First-principles data

r2SCAN meta-GGA predicts that epsilon-Al8Fe5 has a root-mean-square displacement of Fe along one axis at 0 K of 0.042 Å and a root-mean-square displacement of Al along one axis at 0 K of 0.054 Å. HSE06 hybrid DFT predicts that Cu3Ni2Co2 (Imm2, no. 44) (remark: doubtful: it includes the strain energy of another functional's geometry) has a formation enthalpy of 0.02 eV per atom. DFT (PBEsol) gives AgCuCa10 (I4/mmm, no. 139) (biaxially strained by -2.4% in the (110) plane) a cell volume per atom of 33.0 Å3/atom. r2SCAN meta-GGA predicts that HfZrMo4 (F-43m) has an average Bader volume of Hf of 15.2 Å^3, an average Bader volume of Zr of 14.7 Å^3 and an average Bader volume of Mo of 19.7 Å^3. derived from HSE06, and from the study of self-trapping (r²SCAN+rVV10, with the carrier's self-interaction removed), with any spin-orbit correction gives In2K6NHS5 (P1, no. 1) a calculated bandgap with any SOC correction, minus the depth of the hole polaron level of 1.92 eV. r²SCAN+rVV10 predicts that MgLa3O (Cmmm, no. 65) has a reflectance (λ = 450 nm) of 59 %, a reflectance (λ = 550 nm) of 66 %, a reflectance (λ = 633 nm) of 64 % and a reflectance (λ = 650 nm) of 64 %. r²SCAN+U + spin-orbit coupling predicts that negative charge carriers (e⁻) in W3Ca2O8 (Cm, no. 8) has a Seebeck coefficient (1e+18 cm⁻³ doping, 300 K) of -757 uV/K, a Seebeck coefficient (1e+19 cm⁻³ doping, 300 K) of -559 uV/K, a Seebeck coefficient (1e+20 cm⁻³ doping, 300 K) of -361 uV/K and a Seebeck coefficient (1e+21 cm⁻³ doping, 300 K) of -166 uV/K. r2SCAN meta-GGA gives Ga4RhBa (Pmma, no. 51) a bulk modulus B of 58 GPa. r²SCAN+rVV10 predicts that Al2Se5 (C2/m, no. 12) (at 3 GPa) has an average electron effective mass of 0.26 mₑ. PET-OMat-S (machine-learned potential) predicts that Al4InP5 (R3m, no. 160) has a formation enthalpy of -0.53 eV per atom. r2SCAN meta-GGA gives Zr4FePt (P4/mcc) a formation enthalpy of -0.40 eV per atom. r²SCAN+rVV10 gives Sr3GeTe4 (Pmn21, no. 31) a phonon cutoff frequency of 174 cm-1, a frequency of the highest longitudinal optical (LO) mode at the Γ point of 174 cm-1, a mean phonon frequency of 97 cm-1, a Debye temperature from the first moment of the phonon density of states of 187 K, a max. phononic bandgap width of 0 cm-1 and a ZPVE of 18.1 meV/atom.